Calculated properties

According to hybrid DFT (HSE06), Pd2HfMg in Fm-3m (+1% (111) biaxial strain) has a volume of 17 A^3/atom. At the r²SCAN+U level, VTi2O6 in Pnnm shows a Neel temperature of 8.0 K, a magnetic ordering temperature in the mean-field approximation of 10 K, a Θ_CW of -5.9 K, a magnon bandwidth of 6.0 meV, a highest magnon speed of 2.6 km/s and a lowest magnon propagation speed of 1.8 km/s. According to DFT (r2SCAN), CuHf32C28S8 in P-3m1 has an E_form of -1.2 eV/atom. At the DFT (r2SCAN) level, InMgLaSr in P4mm shows a width of the hyperbolic region of 0.00 eV and an avg. Im ε_inter for λ from 800 to 2500 nm of 37. According to r²SCAN+rVV10, AlAsBr6 in C2/m has a m_e* at 20° from [101] of 0.95 m0, a m_e*[010] of 2.2 m0 and a m_e* at 22° from [10−1] of 6.1 m0. According to r²SCAN+rVV10, Th3P4-type Th3Sb4 (for T = 600 K) has a median free path ℓ of the phonons that carry heat of 16 nm, a median group velocity of heat-carrying phonons of 1.8 km/s and a median lifetime of heat-carrying phonons of 8.6 ps. According to DFT (r2SCAN), rutile tin dioxide in P42/mnm (+2.4% axial strain along [100] at fixed cross-section) has an E_strained − E_unstrained of 5.356 meV atom⁻¹ and an axial stress under uniaxial loading (tensile positive) of 5.806 GPa. According to DFT (r2SCAN), Y3AlN4 in Cmc21 has a theoretical minimum direct band gap of 0.61 eV. At the DFT (r2SCAN) level, Chevrel-phase Mo6ThS8 shows an average Bader volume of Th of 21.2 Å³, an average Bader volume of Mo of 13.3 Å³ and an average Bader volume of S of 21.8 Å³. According to WC, Cu2MgSiS2TeSe in P1 has a volume of 21 A^3/atom. At the hybrid DFT (HSE06) level, the (100) surface of SrPt2GaGe in P4/nmm (8.6 Å film) shows a theoretical E_g of 0.0 eV. At the r²SCAN+rVV10 level, P63/mmc AuSn(10-11) on P-4m2 AlGaAs2(100) [zincblende (110)] shows a minimum distance across the interface d_min of 2.47 angstrom and an interface dipole of -0.11 eV.